Calculated properties

1. Ga₈Sr₃Zn₃ [Immm, #71]: DFT (r2SCAN) unscreened Drude ħω_p 4.00 eV, unscreened plasma energy (minimum over polarisation directions) 3.01 eV, lowest plasmon energy 12.89 eV, negative of the ratio of the real to the imaginary part of the permittivity at 633 nm 0.11, solar absorptance at zero transmittance 35 %, visible transmittance T_vis at a film thickness of 10 nm 15 %
2. Cu₂SrZn₅ [Immm, #71]: DFT (r2SCAN) unscreened Drude ħω_p 6.18 eV, unscreened plasma energy (minimum over polarisation directions) 5.67 eV, lowest plasmon energy 11.43 eV, negative of the ratio of the real to the imaginary part of the permittivity at 633 nm 1.7, solar absorptance at zero transmittance 20 %, visible transmittance T_vis at a film thickness of 10 nm 31 %
3. TiWCr2 [Fm-3m]: DFT (r2SCAN) unscreened Drude ħω_p 5.65 eV, lowest plasmon energy 10.71 eV, solar absorptance at zero transmittance 43 %, visible transmittance T_vis at a film thickness of 10 nm 13 %, interband ε_2 averaged over 800–2500 nm 16
4. Y3Ni2Cu4 [C2/m]: DFT (r2SCAN) unscreened Drude ħω_p 4.34 eV, unscreened plasma energy (minimum over polarisation directions) 3.64 eV, lowest plasmon energy 12.40 eV, negative of the ratio of the real to the imaginary part of the permittivity at 633 nm 0.31, solar absorptance at zero transmittance 35 %, visible transmittance T_vis at a film thickness of 10 nm 26 %
5. B₂CoMnY [I4̄m2, #119]: DFT (r2SCAN) unscreened Drude ħω_p 3.96 eV, lowest plasmon energy 18.06 eV, solar absorptance at zero transmittance 49 %, visible transmittance T_vis at a film thickness of 10 nm 30 %, width of the hyperbolic region 0.00 eV, interband ε_2 averaged over 800–2500 nm 21
6. BaMg₂Sr [Cm, #8]: DFT (r2SCAN) unscreened Drude ħω_p 3.35 eV, unscreened plasma energy (minimum over polarisation directions) 2.87 eV, lowest plasmon energy 8.31 eV, negative of the ratio of the real to the imaginary part of the permittivity at 633 nm 0.69, solar absorptance at zero transmittance 35 %, visible transmittance T_vis at a film thickness of 10 nm 42 %
7. Co₂GaMn [P4/mmm, #123]: DFT (r2SCAN) unscreened Drude ħω_p 3.74 eV, unscreened plasma energy (minimum over polarisation directions) 3.56 eV, lowest plasmon energy 17.26 eV, solar absorptance at zero transmittance 47 %, visible transmittance T_vis at a film thickness of 10 nm 24 %, width of the hyperbolic region 0.00 eV
8. TaVGaC [P63mc]: DFT (r2SCAN) unscreened Drude ħω_p 4.09 eV, unscreened plasma energy (minimum over polarisation directions) 2.75 eV, lowest plasmon energy 20.29 eV, solar absorptance at zero transmittance 47 %, visible transmittance T_vis at a film thickness of 10 nm 24 %, width of the hyperbolic region 0.00 eV
9. Ni₈ZnZr₃ [R3m, #160]: DFT (r2SCAN) unscreened Drude ħω_p 2.17 eV, unscreened plasma energy (minimum over polarisation directions) 1.88 eV, lowest plasmon energy 15.14 eV, negative of the ratio of the real to the imaginary part of the permittivity at 633 nm 0.28, solar absorptance at zero transmittance 36 %, visible transmittance T_vis at a film thickness of 10 nm 20 %
10. BaMgIn2 [R-3m]: DFT (r2SCAN) unscreened Drude ħω_p 3.14 eV, unscreened plasma energy (minimum over polarisation directions) 2.78 eV, lowest plasmon energy 9.73 eV, negative of the ratio of the real to the imaginary part of the permittivity at 633 nm 0.35, solar absorptance at zero transmittance 44 %, visible transmittance T_vis at a film thickness of 10 nm 29 %
11. Ag₈S₂Se [C2/m, #12]: DFT (r2SCAN) unscreened Drude ħω_p 2.42 eV, unscreened plasma energy (minimum over polarisation directions) 1.53 eV, solar absorptance at zero transmittance 60 %, visible transmittance T_vis at a film thickness of 10 nm 40 %, width of the hyperbolic region 0.10 eV, interband ε_2 averaged over 800–2500 nm 12
12. BiSb [P2/m, #10]: r2SCAN+rVV10 unscreened Drude ħω_p 1.97 eV, unscreened plasma energy (minimum over polarisation directions) 1.83 eV, lowest plasmon energy 14.48 eV, negative of the ratio of the real to the imaginary part of the permittivity at 633 nm 0.17, solar absorptance at zero transmittance 30 %, visible transmittance T_vis at a film thickness of 10 nm 9 %
13. RuSi₂Zr₆ [P6̄2m, #189]: DFT (r2SCAN) unscreened Drude ħω_p 3.17 eV, unscreened plasma energy (minimum over polarisation directions) 2.59 eV, lowest plasmon energy 17.30 eV, negative of the ratio of the real to the imaginary part of the permittivity at 633 nm 0.07, solar absorptance at zero transmittance 40 %, visible transmittance T_vis at a film thickness of 10 nm 23 %
14. LaAgAl2Si [I4mm]: DFT (r2SCAN) unscreened Drude ħω_p 3.29 eV, unscreened plasma energy (minimum over polarisation directions) 2.29 eV, lowest plasmon energy 13.75 eV, solar absorptance at zero transmittance 41 %, visible transmittance T_vis at a film thickness of 10 nm 22 %, width of the hyperbolic region 0.00 eV
15. Ga₂Sn₅Y₄ [P2/m, #10]: DFT (r2SCAN) unscreened Drude ħω_p 3.58 eV, unscreened plasma energy (minimum over polarisation directions) 2.94 eV, lowest plasmon energy 13.71 eV, negative of the ratio of the real to the imaginary part of the permittivity at 633 nm 0.03, solar absorptance at zero transmittance 42 %, visible transmittance T_vis at a film thickness of 10 nm 19 %
16. Mn₄NbTi [R3m, #160]: DFT (r2SCAN) unscreened Drude ħω_p 3.29 eV, unscreened plasma energy (minimum over polarisation directions) 2.93 eV, lowest plasmon energy 9.60 eV, solar absorptance at zero transmittance 41 %, visible transmittance T_vis at a film thickness of 10 nm 15 %, width of the hyperbolic region 0.00 eV
17. Cr₄NiV₅ [P4/mmm, #123]: DFT (r2SCAN) unscreened Drude ħω_p 4.28 eV, unscreened plasma energy (minimum over polarisation directions) 3.47 eV, lowest plasmon energy 12.36 eV, solar absorptance at zero transmittance 42 %, visible transmittance T_vis at a film thickness of 10 nm 15 %, width of the hyperbolic region 0.00 eV
18. Ba₆Br₅Ga [C2/m, #12]: r2SCAN+rVV10 unscreened Drude ħω_p 2.66 eV, unscreened plasma energy (minimum over polarisation directions) 2.57 eV, lowest plasmon energy 10.58 eV, negative of the ratio of the real to the imaginary part of the permittivity at 633 nm 0.07, solar absorptance at zero transmittance 63 %, visible transmittance T_vis at a film thickness of 10 nm 69 %
19. AuCa₃Sr [Pm3̄m, #221]: DFT (r2SCAN) unscreened Drude ħω_p 3.19 eV, lowest plasmon energy 4.15 eV, energy width of the transparent range above the plasmon 0.07 eV, negative of the ratio of the real to the imaginary part of the permittivity at 633 nm 1.0, solar absorptance at zero transmittance 37 %, visible transmittance T_vis at a film thickness of 10 nm 52 %
20. Ti6In2C [Fm-3m]: DFT (r2SCAN) unscreened Drude ħω_p 2.25 eV, lowest plasmon energy 14.76 eV, solar absorptance at zero transmittance 47 %, visible transmittance T_vis at a film thickness of 10 nm 23 %, interband ε_2 averaged over 800–2500 nm 31
21. As₂GaPd₈ [Immm, #71]: DFT (r2SCAN) unscreened Drude ħω_p 4.10 eV, unscreened plasma energy (minimum over polarisation directions) 3.74 eV, negative of the ratio of the real to the imaginary part of the permittivity at 633 nm 0.14, solar absorptance at zero transmittance 39 %, visible transmittance T_vis at a film thickness of 10 nm 22 %, width of the hyperbolic region 0.00 eV
22. Ga₃In₃Sc₂ [Pmmm, #47]: DFT (r2SCAN) unscreened Drude ħω_p 5.96 eV, unscreened plasma energy (minimum over polarisation directions) 5.71 eV, lowest plasmon energy 13.19 eV, negative of the ratio of the real to the imaginary part of the permittivity at 633 nm 0.48, solar absorptance at zero transmittance 31 %, visible transmittance T_vis at a film thickness of 10 nm 15 %
23. Cu₂Sc₂Sn [Cmmm, #65]: DFT (r2SCAN) unscreened Drude ħω_p 4.30 eV, unscreened plasma energy (minimum over polarisation directions) 3.19 eV, lowest plasmon energy 13.67 eV, negative of the ratio of the real to the imaginary part of the permittivity at 633 nm 0.04, solar absorptance at zero transmittance 43 %, visible transmittance T_vis at a film thickness of 10 nm 29 %
24. VCuZnAl [P4mm]: DFT (r2SCAN) unscreened Drude ħω_p 3.91 eV, unscreened plasma energy (minimum over polarisation directions) 3.33 eV, lowest plasmon energy 16.42 eV, solar absorptance at zero transmittance 41 %, visible transmittance T_vis at a film thickness of 10 nm 17 %, width of the hyperbolic region 0.00 eV